Computed values

We ran r2SCAN meta-GGA on Ti3VPd12 (P4/mmm) and found that its E_above_hull is 0.0 meV atom⁻¹, its E_coh per atom is 4.81 eV per atom, its total DOS at the Fermi energy is 0.20 per eV per atom, its bare electronic specific heat coefficient γ is 7.5 mJ/(mol K²) and its crystal density is 10.36 g/cm^3.
We ran PBEsol+DMFT on Fe3Al2 (Fdd2) (biaxial ε_∥ = -2.4%, (010) plane) and found that its linear specific heat coefficient γ is 48.035 mJ/(mol K²).